compound; space group; system; functional; remark; result
V2Te2O7F2; P-1; calculated at 300 K; r2SCAN+U+rVV10; -; median speed of heat-carrying phonons along the highest-κ direction 2.4 km s⁻¹
Au; Fm-3m; -; DFT-r2SCAN; -; average energy of a set of vacancies 0.46 eV
wurtzite zinc monoxide; P63mc; substitutional Li impurity at the Zn site paired with a substitutional F impurity at the O site; PBE0; Li_Zn probably holds its hole too weakly here; binding energy E_b for F_O^• + Li_Zn′ ⇌ (F_O–Li_Zn)^× (positive means attraction) 0.90 eV
VNbO4; P2/c; -; r2SCAN+U; -; "logarithmic volume derivative of the magnetic moment 0.33; modulus of hydrostatic compression 210 GPa"
CuPdSrBa; R3m; -; r2SCAN+rVV10; -; "C_abs/V of a small sphere in water (400–700 nm) 30 μm²/μm³; C_abs/V of a small sphere in water (700–1350 nm) 10 μm²/μm³"
Ag2InF6; P21/c; -; DFT-r2SCAN; -; silver site moment 0.33 Bohr magnetons
Bi5O7(NO3) (pentabismuth heptaoxide nitrate); P21/c; substitutional Sn impurity at the Bi site, position 4e, fractional coordinates 0.3, 0.56, 0.41, with the crystal's decomposition phases as atomic reservoirs; r2SCAN with HSE06 band edges; -; defect formation energy of the -1 charge state for E_F at the valence band edge 4.48 eV
tetragonal cesium hydrogen fluoride; -; p-type transport; r2SCAN+SOC; -; "maximum PF/τ at 300 K 12 ×10¹⁰ W/(m K² s); maximum PF/τ at 600 K 19 ×10¹⁰ W/(m K² s); maximum PF/τ at 900 K 19 ×10¹⁰ W/(m K² s)"
Rh5NiTi2; Pbam; -; r2SCAN+DMFT at 600 K with a fixed double counting; -; relative DMFT spectral weight of the magnetic ions at the poorer gap edge (taken as 0 for no gap or a gap set by a wide band) 0.00 %
AlTi3N; C2/m; -; DFT-r2SCAN; -; "optical dielectric constant (real part, 633 nm) 2.2; ε_2 at 633 nm 20"
chalcopyrite CuBSe2; I-42d; substitutional In impurity at the Cu site, substituted fraction x = 1/10; PET-OMat-S (machine-learned potential); -; substitutional energy 2.18 eV
PtRhVTa; Pmmm; -; DFT-r2SCAN; metallic, and in good metals electrons carry most of the heat; "B/G 1.96; longitudinal wave speed c_L 5.19 km s⁻¹; transverse speed of sound 2.86 km s⁻¹; mean acoustic wave velocity 3.19 km s⁻¹; Debye temperature (Θ_D) 385 K; κ_min 1.0 W/m·K"